compound	space group	theory	result
cubic NaBaHgBi intermetallic	F4̄3m	LAK	volume of the conventional unit cell (16 atoms) 579.5 Å³
Li6PbO5	I4mm	WC	unit cell volume (24 atoms) 245.4 Å³; volume per atom 10.23 Å³
monoclinic ordered Mg₂Sn₀.₅Si₀.₅O₄	P2/m	DFT (PBE)	unit cell volume (14 atoms) 144.3 Å³
tetragonal vanadium niobium germanide V₂NbGe₂	P4/mbm	MACE-MPA-0 (machine-learned potential)	volume of the unit cell (Z = 2) 149.7 Å³; volume per atom 14.97 Å³